DFT results

r2SCAN meta-GGA gives tricalcium tellurate (R3̄) a vibrational free energy F_vib at T = 50 K of 64 meV atom⁻¹, a vibrational free energy F_vib at T = 100 K of 63 meV atom⁻¹, a vibrational free energy F_vib at T = 200 K of 53 meV atom⁻¹, a vibrational free energy F_vib at T = 298 K of 37 meV atom⁻¹, a vibrational free energy F_vib at T = 600 K of -52 meV atom⁻¹ and a vibrational free energy F_vib at T = 1000 K of -224 meV atom⁻¹.
r²SCAN+U predicts that Mn2 O6 Zn1 (P3̄1m) has a vibrational free energy F_vib at T = 50 K of 68 meV atom⁻¹, a vibrational free energy F_vib at T = 100 K of 67 meV atom⁻¹, a vibrational free energy F_vib at T = 200 K of 59 meV atom⁻¹, a vibrational free energy F_vib at T = 298 K of 44 meV atom⁻¹, a vibrational free energy F_vib at T = 600 K of -37 meV atom⁻¹ and a vibrational free energy F_vib at T = 1000 K of -201 meV atom⁻¹.
r²SCAN+rVV10 predicts that B2 caesium bromide has a vibrational free energy F_vib at T = 50 K of 10 meV atom⁻¹, a vibrational free energy F_vib at T = 100 K of -2 meV atom⁻¹, a vibrational free energy F_vib at T = 200 K of -41 meV atom⁻¹, a vibrational free energy F_vib at T = 298 K of -92 meV atom⁻¹, a vibrational free energy F_vib at T = 600 K of -294 meV atom⁻¹ and a vibrational free energy F_vib at T = 1000 K of -622 meV atom⁻¹.
r2SCAN meta-GGA gives Ag2 O5 Te1 (Cc) a vibrational free energy F_vib at T = 50 K of 61 meV atom⁻¹, a vibrational free energy F_vib at T = 100 K of 58 meV atom⁻¹, a vibrational free energy F_vib at T = 200 K of 46 meV atom⁻¹, a vibrational free energy F_vib at T = 298 K of 26 meV atom⁻¹, a vibrational free energy F_vib at T = 600 K of -73 meV atom⁻¹ and a vibrational free energy F_vib at T = 1000 K of -260 meV atom⁻¹.